Simulation summary

We ran r2SCAN meta-GGA on 2H delafossite CuAlO$_2$ and found that its maximum over directions of the r2SCAN lattice thermal conductivity (LTC) at 300 K is 78.49 W/mK.